Simulation summary

compound	space group	functional	states at the Fermi level [per eV per atom]
La$_2$MnIr$_4$P$_3$	P$\bar{4}$m2, tetragonal	r²SCAN	0.47
ordered Ga$_{0.5}$Al$_{0.5}$O	R$\bar{3}$m, rhombohedral	r²SCAN	0.010
YScAgZn	F$\bar{4}$3m, cubic	r²SCAN	0.76
Ca$_2$RhIrZn	Imm2, orthorhombic	r²SCAN	0.47
Sr$_8$Rh$_3$RuO$_{16}$	I$\bar{4}$, tetragonal	r²SCAN	0.25
Ba3TaAs4	Pnma	r²SCAN+rVV10	0.13
Hf$_2$TiNi$_2$	P4/mbm, tetragonal	r²SCAN	0.97
Mg$_2$AlGe	P2$_1$/m, monoclinic	r²SCAN	0.21
Ra4YMn3O12	R-3m, no. 166	r²SCAN+U	0.60
CaAuSb	P6$_3$/mmc, hexagonal	r²SCAN	0.035
La8RhIr5	I-4	r²SCAN	0.65
BaSrGe$_3$	Cmmm, orthorhombic	r²SCAN	0.23
SrAg$_{12}$	I4/mmm, tetragonal	r²SCAN	0.30
Sc2Pt3Zn2	C2/m	r²SCAN	0.41
BaRh$_3$	R$\bar{3}$m, rhombohedral	r²SCAN	1.05
Ce$_2$MgCu$_2$	P4/mbm, tetragonal	r²SCAN	0.97